Computed values

* monoclinic Sc6As5Te (space group C2/m), (010) surface plane, Sc2AsTe termination above 2 As: r2SCAN work function 3.68 eV
* LaRhC2 (space group P41), (001) surface, ending in half a plane of La over C: r2SCAN work function 2.32 eV